Task: estimate the GFN1-xTB (tight binding) result for Ga2AlBP4 in P3m1, No. 156 (+1.5% biaxial strain parallel to (10-10)).
Answer: lowest q = 0 optical phonon frequency ν_opt (minus sign if imaginary) 64.40 cm^-1

Task: estimate the HSE06 result for a (0 0 1)-oriented surface of CaO2 in Immm, No. 71 (t_film = 6.8 Å).
Answer: surface EA 0.83 eV

Q: What does r2SCAN give for NbRuGa in P-62m?
A: The interband ε2 averaged over 800–2500 nm is 21.

Task: estimate the r2SCAN result for Ba8InGe2 in C2/m, No. 12.
Answer: single-crystal elastic constant C44 11.2 GPa, single-crystal elastic constant C55 7.3 GPa, single-crystal elastic constant C66 13.4 GPa, single-crystal elastic constant C15 -2.1 GPa, single-crystal elastic constant C25 -3.1 GPa and single-crystal elastic constant C35 -0.1 GPa